Simulation summary

| compound | symmetry | functional | result |
|---|---|---|---|
| sylvanite (AuAgTe4) | - | DFT-HSE06 | cell volume (Z = 2) 354.0 Å³; volume per atom 29.50 Å³ |
| hcp Au | P63/mmc | revPBE+D3(BJ) | cell volume 33.91 Å³; number of atoms in the cell 2 |
| Pt4BaSe6 | C2/m | DFT-r2SCAN | cell volume 557.7 Å³; number of formula units Z 2 |
| InAgAuPd | Pmmm | MS-B86bl | cell volume 68.79 Å³; number of formula units Z 1 |
| ruthenium (Ru) | - | MS2 | cell volume (2 atoms) 26.92 Å³; volume per atom 13.46 Å³ |
| CrMoO6 | P4/mmm | DFT-PBEsol | cell volume 101.1 Å³; number of atoms in the cell 8; volume per atom 12.63 Å³ |
| Ge3Si4 | R-3m | DFT-PBEsol | cell volume (hexagonal axes, Z = 6) 885.4 Å³ |
| Ga2Cu2Pd | C2/m | DFT-r2SCAN | cell volume 134.4 Å³; number of atoms in the cell 10 |
| high-temperature hexagonal barium aluminate | - | DFT-HSE06 | cell volume 208.7 Å³; number of formula units Z 2 |
| IrLaH2 | Cmcm | DFT-r2SCAN | cell volume 225.1 Å³; number of atoms in the cell 16 |
| calcium pyrotantalate (Ca2Ta2O7) | C2 | r²SCAN+D3 | cell volume 3933 Å³; number of formula units Z 28; volume per atom 12.77 Å³ |
| Sr2GaNbO6 | R-3m | r²SCAN+rVV10 | cell volume (hexagonal axes) 737.4 Å³; number of atoms in the cell 60; volume per atom 12.29 Å³ |